Computed values

DFT (r2SCAN) predicts that L12 TaRh3 [Pm-3m] has an unscreened intraband plasma energy of 5.64 eV, a lowest plasmon energy of 10.10 eV, a solar absorptance of an opaque sample of 40 %, a luminous transmittance T$_{lum}$ for a 10 nm thin film of 10 % and an average interband contribution to Im(ε) in the 800–2500 nm range of 29. r2SCAN+rVV10 gives Cl5 Hg2 Pa1 [I4/mmm, #139] an unscreened intraband plasma energy of 2.41 eV, a lowest bare plasma energy over all polarisations of 0.13 eV, a lowest plasmon energy of 2.71 eV, a transparency bandwidth above the plasmon resonance of 1.00 eV and a solar absorptance of an opaque sample of 65 %. DFT (r2SCAN) gives Cu4 Mg1 Mn1 [F-43m, #216] an unscreened intraband plasma energy of 5.82 eV, a lowest plasmon energy of 11.27 eV, a −ε′/ε″ (633 nm) of 1.1, a solar absorptance of an opaque sample of 24 %, a luminous transmittance T$_{lum}$ for a 10 nm thin film of 31 % and an average interband contribution to Im(ε) in the 800–2500 nm range of 46. DFT (r2SCAN) predicts that La3 Pt8 Sr1 [R3m, #160] has an unscreened intraband plasma energy of 3.52 eV, a lowest plasmon energy of 12.39 eV, a −ε′/ε″ (633 nm) of 0.23, a solar absorptance of an opaque sample of 41 %, a luminous transmittance T$_{lum}$ for a 10 nm thin film of 25 % and a width of the hyperbolic frequency range of 0.00 eV. DFT (r2SCAN) predicts that YZn11Si [C2/m] has an unscreened intraband plasma energy of 5.26 eV, a lowest bare plasma energy over all polarisations of 4.64 eV, a lowest plasmon energy of 13.25 eV, a −ε′/ε″ (633 nm) of 0.25, a solar absorptance of an opaque sample of 30 % and a luminous transmittance T$_{lum}$ for a 10 nm thin film of 9 %. DFT (r2SCAN) gives Ba1 Cu1 Sr3 [Pm-3m, #221] an unscreened intraband plasma energy of 2.45 eV, a lowest plasmon energy of 6.87 eV, a −ε′/ε″ (633 nm) of 0.86, a solar absorptance of an opaque sample of 38 %, a luminous transmittance T$_{lum}$ for a 10 nm thin film of 55 % and an average interband contribution to Im(ε) in the 800–2500 nm range of 28. DFT (r2SCAN) predicts that NbPtGe [Pnma] has an unscreened intraband plasma energy of 2.73 eV, a lowest bare plasma energy over all polarisations of 2.62 eV, a lowest plasmon energy of 21.34 eV, a solar absorptance of an opaque sample of 47 %, a luminous transmittance T$_{lum}$ for a 10 nm thin film of 20 % and a width of the hyperbolic frequency range of 0.00 eV. DFT (r2SCAN) gives Al1 Pd1 Rh1 [I4mm, #107] an unscreened intraband plasma energy of 6.10 eV, a lowest bare plasma energy over all polarisations of 5.65 eV, a lowest plasmon energy of 17.76 eV, a −ε′/ε″ (633 nm) of 0.42, a solar absorptance of an opaque sample of 35 % and a luminous transmittance T$_{lum}$ for a 10 nm thin film of 28 %. DFT (r2SCAN) predicts that Nb1 Rh5 Sc2 [Pbam, #55] has an unscreened intraband plasma energy of 3.27 eV, a lowest bare plasma energy over all polarisations of 2.85 eV, a lowest plasmon energy of 10.69 eV, a solar absorptance of an opaque sample of 40 %, a luminous transmittance T$_{lum}$ for a 10 nm thin film of 20 % and a width of the hyperbolic frequency range of 0.00 eV. DFT (r2SCAN) predicts that La2PtGe3 [Fmmm] has an unscreened intraband plasma energy of 2.83 eV, a lowest bare plasma energy over all polarisations of 2.67 eV, a lowest plasmon energy of 13.48 eV, a solar absorptance of an opaque sample of 51 %, a luminous transmittance T$_{lum}$ for a 10 nm thin film of 28 % and a width of the hyperbolic frequency range of 0.00 eV. DFT (r2SCAN) predicts that Ge4 Ir6 La1 [P-6m2, #187] has an unscreened intraband plasma energy of 2.62 eV, a lowest bare plasma energy over all polarisations of 2.34 eV, a lowest plasmon energy of 21.92 eV, a solar absorptance of an opaque sample of 49 %, a luminous transmittance T$_{lum}$ for a 10 nm thin film of 21 % and a width of the hyperbolic frequency range of 0.00 eV. DFT (r2SCAN) gives Ba2 Ga1 Si1 [Amm2, #38] an unscreened intraband plasma energy of 1.93 eV, a lowest bare plasma energy over all polarisations of 0.95 eV, a lowest plasmon energy of 9.97 eV, a solar absorptance of an opaque sample of 58 %, a luminous transmittance T$_{lum}$ for a 10 nm thin film of 33 % and a width of the hyperbolic frequency range of 0.05 eV.